Simulation summary

We ran r²SCAN on Bi₂CdMg₂ (R3m) and found that its volume of the unit cell (hexagonal axes) is 482.0 Å³ and its number of formula units Z is 3.